First-principles data

[DFT (r2SCAN)] inverse spinel dizinc stannate (P4122): powder SHG coefficient = 0.00 pm/V, maximum SHG coefficient d for parallel pump and harmonic polarizations = 0.00 pm/V
[DFT (r2SCAN)] La6In2CN (Fm-3m): calculated energy gap = 0.00 eV
[r2SCAN+rVV10] scandium thiophosphate (ScPS4) (P21/c): stacking period per layer in the parent crystal = 6.76 angstrom, min. interlayer contact length = 3.63 angstrom
[DFT (r2SCAN)] gallium orthovanadate (GaVO4) (Cmcm): density = 4.46 g cm⁻³, E_compound − E_competing phases = -15 meV atom⁻¹, atomisation energy per atom = 5.48 eV/atom
[r2SCAN+rVV10] thallium bismuth oxide (Tl3BiO3) (P21/m): NN Bi–O separation = 2.16 angstrom, NN Tl–O separation = 2.38 angstrom
[r2SCAN+rVV10 and r2SCAN] strontium calcium phosphide (SrCaP2) (P-62m) (remark: signs depend on the cell's orientation): e11 coefficient = -0.10 C m⁻²
[hybrid DFT (HSE06)] Cr-Co-Pd compound CrCoPd2 (P4/mmm) (remark: doubtful: it relaxed to a cell whose proportions differ from the given one's by over 8%): atomic volume = 14.7 Å³/atom
[r2SCAN+rVV10] Sm(NH2SO3)3·H2O (P-1): mean Bader basin volume V_Bader of Sm = 14.6 Å3, mean Bader basin volume V_Bader of N = 15.8 Å3, mean Bader basin volume V_Bader of H = 2.8 Å3, mean Bader basin volume V_Bader of S = 3.8 Å3, mean Bader basin volume V_Bader of O = 16.0 Å3
[DFT (r2SCAN)] Sm-Cu-Ag compound SmCu4Ag (F-43m): small-sphere absorption in water over the 400–700 nm range = 19 μm²/μm³, small-sphere absorption in water over the 700–1350 nm range = 7.4 μm²/μm³
[DFT (r2SCAN)] Sc-Sn compound Sc6Sn5 (Ibam), Mössbauer signal from 119Sn nuclei: ⟨δ⟩ relative to CaSnO3 or SnO2 = 1.89 mm/s
[r2SCAN+D3(BJ)] 2H-NbS2 (P63/mmc), +4.5% shear strain between [1-100] and [0001]: average nearest-neighbor distance = 2.467 angstrom, shortest bond length from S to its first coordination sphere = 2.466 angstrom, distance from sulfur to the furthest atom in its first coordination sphere = 2.477 angstrom
[r2SCAN+U] n = 2 Ruddlesden–Popper O7Sr3Ti2: ΔHf = -3.41 eV/atom